DFT results

Formula	Space group	System	Functional	Remark	Substitutional energy [eV]
AlAg2Y	No. 225	gold atom occupying a silver lattice site (Au_Ag), 1 in 32	DFT-HSE06	-	-0.84
CaNbIr2Al	I-4m2	Ge substituting for Al, 1 in 5	DFT-r2SCAN	-	0.60
AlPt3	No. 127	silicon atom occupying a platinum lattice site (Si_Pt) (site 3 of 3), 1 in 24	OFR2	doubtful: it includes the strain energy of another functional's geometry	-0.58
AgIr3La2Sb4	No. 21	arsenic atom occupying an antimony lattice site (As_Sb) (site 3 of 3), 1 in 12	DFT-PBEsol	-	-0.15
β-Al2TiO5	Cmcm	Pd substituting for Ti, 1 in 6	MACE-MPA-0 (machine-learned potential)	-	8.69
Ag5MgCa4	No. 123	indium atom occupying a magnesium lattice site (In_Mg), 1 in 4	DFT (LDA)	doubtful: it includes the strain energy of another functional's geometry	0.09
β-magnesium molybdate	-	nickel atom occupying a molybdenum lattice site (Ni_Mo) (site 2 of 2), 1 in 4	DFT-PBEsol	-	9.65
PdTa2Se6	No. 12	bismuth atom occupying a selenium lattice site (Bi_Se) (site 2 of 3), 1 in 18	rev-vdW-DF2	doubtful: it includes the strain energy of another functional's geometry	1.98
SnIr2LaSb	No. 67	germanium atom occupying a tin lattice site (Ge_Sn), 1 in 6	optB88-vdW	doubtful: it includes the strain energy of another functional's geometry	-0.44
4H-silver	-	zinc at a substitutional site (Zn_Ag) (site 2 of 2), 1 in 36	DFT-r2SCAN	doubtful	-0.18
monoclinic BiBa2SbO6	-	hafnium atom occupying a bismuth lattice site (Hf_Bi), 1 in 4	PET-OMat-S (machine-learned potential)	-	-6.27
In2Ga5Sb7	Cm	As substituting for Sb (site 3 of 7), 1 in 21	DFT (LDA)	doubtful: it includes the strain energy of another functional's geometry	-0.36
PdGeS	No. 29	thallium atom occupying a germanium lattice site (Tl_Ge), 1 in 8	r2SCAN+SOC	doubtful: it includes the strain energy of another functional's geometry	1.44
scandium bromide	-	tellurium atom occupying a bromine lattice site (Te_Br) in a sheet, 1 in 24	DFT-r2SCAN	-	2.65
Ni5Nb3Sb5	No. 1	molybdenum atom occupying a niobium lattice site (Mo_Nb) (site 1 of 2), 1 in 6	DFT (LDA)	doubtful: it includes the strain energy of another functional's geometry	1.52
AlRu2Nb	No. 225	zinc atom occupying a ruthenium lattice site (Zn_Ru), 1 in 16	DFT-PBEsol	-	1.64
PdTl2Cl3Br	No. 38	tellurium atom occupying a bromine lattice site (Te_Br), 1 in 4	DFT-PBEsol	-	1.87
B11 TiAu	P4/nmm	Mg substituting for Au, 1 in 16	optB88-vdW	doubtful: it includes the strain energy of another functional's geometry	0.81
wurtzite indium arsenide	No. 186	selenium atom occupying an indium lattice site (Se_In), 1 in 18	DFT-HSE06	doubtful: it includes the strain energy of another functional's geometry	3.20
Fe4RuTi5	No. 123	niobium atom occupying a titanium lattice site (Nb_Ti) (site 1 of 3), 1 in 20	DFT-PBEsol	-	0.81
Ga2Ca2Sr	No. 127	lanthanum atom occupying a strontium lattice site (La_Sr), 1 in 6	DFT-HSE06	doubtful	-0.09
IrNiCuS4	No. 74	aluminum atom occupying an iridium lattice site (Al_Ir), 1 in 4	DFT-PBEsol	-	-1.68
stannite copper cadmium tin selenide	No. 121	silicon atom occupying a selenium lattice site (Si_Se), 1 in 16	DFT-PBEsol	-	2.09
SC16 gallium arsenide	-	bismuth atom occupying an arsenic lattice site (Bi_As), 1 in 16	PET-OMat-S (machine-learned potential)	-	0.95